r2SCAN+U shifted to the HSE06 gap run on Y2NiAlO6 (space group P21/c) finished: calculated absorption threshold measured from the band-gap energy = 0.13 eV, optical absorption edge at 10 μm⁻¹ (direct transitions only) = 3.05 eV, direct optical absorption coefficient α at λ = 589 nm = 0.00 per μm, ideal solar cell efficiency for a 0.5 μm thick absorber with direct absorption only = 11.7 %
r2SCAN shifted to the HSE06 gap run on Na3PdCr2S6 (space group C2/m) finished: calculated absorption threshold measured from the band-gap energy = 0.13 eV, optical absorption edge at 10 μm⁻¹ (direct transitions only) = 1.60 eV, ideal solar cell efficiency for a 0.5 μm thick absorber with direct absorption only = 23.0 %
r2SCAN+rVV10 shifted to the HSE06 gap run on SbAsTe3 (space group Pnma) finished: calculated absorption threshold measured from the band-gap energy = 0.15 eV, optical absorption edge at 10 μm⁻¹ (direct transitions only) = 1.20 eV, direct optical absorption coefficient α at λ = 589 nm = 76 per μm, ideal solar cell efficiency for a 0.5 μm thick absorber with direct absorption only = 24.4 %
r2SCAN shifted to the HSE06 gap with spin–orbit coupling run on MgSn5Te6 (space group C2/m) finished: calculated absorption threshold measured from the band-gap energy = 0.01 eV, optical absorption edge at 10 μm⁻¹ (direct transitions only) = 0.84 eV, direct optical absorption coefficient α at λ = 589 nm = 100 per μm, ideal solar cell efficiency for a 0.5 μm thick absorber with direct absorption only = 6.0 %
r2SCAN+rVV10 shifted to the HSE06 gap run on Hg4CdAs2I4 (space group P21) finished: calculated absorption threshold measured from the band-gap energy = 0.24 eV, optical absorption edge at 10 μm⁻¹ (direct transitions only) = 2.91 eV, direct optical absorption coefficient α at λ = 589 nm = 3.1 per μm, ideal solar cell efficiency for a 0.5 μm thick absorber with direct absorption only = 22.2 %
r2SCAN+rVV10 shifted to the HSE06 gap run on CaGeSe2 (space group P21/m) finished: calculated absorption threshold measured from the band-gap energy = 0.01 eV, optical absorption edge at 10 μm⁻¹ (direct transitions only) = 1.64 eV, ideal solar cell efficiency for a 0.5 μm thick absorber with direct absorption only = 32.1 %
r2SCAN+rVV10 shifted to the HSE06 gap run on Na4SnSe4 (space group P-421c) finished: calculated absorption threshold measured from the band-gap energy = 0.20 eV, optical absorption edge at 10 μm⁻¹ (direct transitions only) = 3.22 eV, direct optical absorption coefficient α at λ = 589 nm = 0.00 per μm, ideal solar cell efficiency for a 0.5 μm thick absorber with direct absorption only = 9.9 %
r2SCAN shifted to the HSE06 gap run on KAg4F7 (space group Cm) finished: calculated absorption threshold measured from the band-gap energy = 0.00 eV, optical absorption edge at 10 μm⁻¹ (direct transitions only) = 2.21 eV, direct optical absorption coefficient α at λ = 589 nm = 1.5 per μm, ideal solar cell efficiency for a 0.5 μm thick absorber with direct absorption only = 20.5 %
r2SCAN+U shifted to the HSE06 gap run on La3Cr2CmV2O12 (space group Pmm2) finished: calculated absorption threshold measured from the band-gap energy = 0.39 eV, optical absorption edge at 10 μm⁻¹ (direct transitions only) = 2.89 eV, direct optical absorption coefficient α at λ = 589 nm = 0.00 per μm, ideal solar cell efficiency for a 0.5 μm thick absorber with direct absorption only = 3.9 %
r2SCAN shifted to the HSE06 gap run on CuNbS2 (space group P63/mmc) finished: calculated absorption threshold measured from the band-gap energy = 0.88 eV, optical absorption edge at 10 μm⁻¹ (direct transitions only) = 1.53 eV, direct optical absorption coefficient α at λ = 589 nm = 25 per μm, ideal solar cell efficiency for a 0.5 μm thick absorber with direct absorption only = 6.9 %
r2SCAN shifted to the HSE06 gap run on ScIn3S6 (space group R3) finished: calculated absorption threshold measured from the band-gap energy = 0.16 eV, optical absorption edge at 10 μm⁻¹ (direct transitions only) = 2.88 eV, direct optical absorption coefficient α at λ = 589 nm = 0.00 per μm, ideal solar cell efficiency for a 0.5 μm thick absorber with direct absorption only = 11.9 %
r2SCAN+rVV10 shifted to the HSE06 gap run on BaYCuTe2Se (space group Cmcm) finished: calculated absorption threshold measured from the band-gap energy = 0.62 eV, optical absorption edge at 10 μm⁻¹ (direct transitions only) = 2.97 eV, direct optical absorption coefficient α at λ = 589 nm = 2.2 per μm, ideal solar cell efficiency for a 0.5 μm thick absorber with direct absorption only = 15.4 %
r2SCAN+U+rVV10 shifted to the HSE06 gap run on K3MnCl6 (space group P21/c) finished: calculated absorption threshold measured from the band-gap energy = 0.11 eV, optical absorption edge at 10 μm⁻¹ (direct transitions only) = 3.27 eV, direct optical absorption coefficient α at λ = 589 nm = 0.00 per μm, ideal solar cell efficiency for a 0.5 μm thick absorber with direct absorption only = 11.3 %
r2SCAN shifted to the HSE06 gap run on IrPSe (space group Pca21) finished: calculated absorption threshold measured from the band-gap energy = 0.73 eV, optical absorption edge at 10 μm⁻¹ (direct transitions only) = 2.94 eV, direct optical absorption coefficient α at λ = 589 nm = 0.00 per μm, ideal solar cell efficiency for a 0.5 μm thick absorber with direct absorption only = 4.4 %
r2SCAN+rVV10 shifted to the HSE06 gap run on Cs2KLuAs2 (space group Ibam) finished: calculated absorption threshold measured from the band-gap energy = 0.12 eV, optical absorption edge at 10 μm⁻¹ (direct transitions only) = 2.71 eV, direct optical absorption coefficient α at λ = 589 nm = 2.2 per μm, ideal solar cell efficiency for a 0.5 μm thick absorber with direct absorption only = 21.9 %
r2SCAN shifted to the HSE06 gap run on Rb2RuTe3O12 (space group R-3m) finished: calculated absorption threshold measured from the band-gap energy = 0.05 eV, optical absorption edge at 10 μm⁻¹ (direct transitions only) = 2.97 eV, direct optical absorption coefficient α at λ = 589 nm = 0.00 per μm, ideal solar cell efficiency for a 0.5 μm thick absorber with direct absorption only = 10.5 %
r2SCAN+rVV10 shifted to the HSE06 gap run on KSrNbSe4 (space group P21/m) finished: calculated absorption threshold measured from the band-gap energy = 0.34 eV, optical absorption edge at 10 μm⁻¹ (direct transitions only) = 2.82 eV, direct optical absorption coefficient α at λ = 589 nm = 0.00 per μm, ideal solar cell efficiency for a 0.5 μm thick absorber with direct absorption only = 8.3 %
r2SCAN+rVV10 shifted to the HSE06 gap run on Rb2PbCd2Se4 (space group C2/m) finished: calculated absorption threshold measured from the band-gap energy = 0.62 eV, optical absorption edge at 10 μm⁻¹ (direct transitions only) = 3.19 eV, direct optical absorption coefficient α at λ = 589 nm = 0.00 per μm, ideal solar cell efficiency for a 0.5 μm thick absorber with direct absorption only = 7.1 %
r2SCAN+rVV10 shifted to the HSE06 gap run on Sr2AsI (space group R-3m) finished: calculated absorption threshold measured from the band-gap energy = 0.18 eV, optical absorption edge at 10 μm⁻¹ (direct transitions only) = 2.74 eV, direct optical absorption coefficient α at λ = 589 nm = 0.00 per μm, ideal solar cell efficiency for a 0.5 μm thick absorber with direct absorption only = 15.1 %
r2SCAN+rVV10 shifted to the HSE06 gap run on Zn2PdCl8 (space group C2/m) finished: calculated absorption threshold measured from the band-gap energy = 0.11 eV, optical absorption edge at 10 μm⁻¹ (direct transitions only) = 2.22 eV, direct optical absorption coefficient α at λ = 589 nm = 0.00 per μm, ideal solar cell efficiency for a 0.5 μm thick absorber with direct absorption only = 17.8 %
r2SCAN shifted to the HSE06 gap run on NaVS2 (space group R3m) finished: calculated absorption threshold measured from the band-gap energy = 0.05 eV, optical absorption edge at 10 μm⁻¹ (direct transitions only) = 1.71 eV, direct optical absorption coefficient α at λ = 589 nm = 17 per μm, ideal solar cell efficiency for a 0.5 μm thick absorber with direct absorption only = 28.2 %
r2SCAN+rVV10 shifted to the HSE06 gap run on AgCuInGaTe4 (space group I-4) finished: calculated absorption threshold measured from the band-gap energy = 0.08 eV, optical absorption edge at 10 μm⁻¹ (direct transitions only) = 2.06 eV, direct optical absorption coefficient α at λ = 589 nm = 11 per μm, ideal solar cell efficiency for a 0.5 μm thick absorber with direct absorption only = 30.3 %
r2SCAN+U shifted to the HSE06 gap run on LiCrV(PO4)2F2 (space group P1) finished: calculated absorption threshold measured from the band-gap energy = 0.11 eV, direct optical absorption coefficient α at λ = 589 nm = 0.00 per μm, ideal solar cell efficiency for a 0.5 μm thick absorber with direct absorption only = 9.7 %
r2SCAN+U shifted to the HSE06 gap run on CoMn2SiO4 (space group Cm) finished: calculated absorption threshold measured from the band-gap energy = 0.29 eV, optical absorption edge at 10 μm⁻¹ (direct transitions only) = 1.89 eV, direct optical absorption coefficient α at λ = 589 nm = 23 per μm, ideal solar cell efficiency for a 0.5 μm thick absorber with direct absorption only = 22.9 %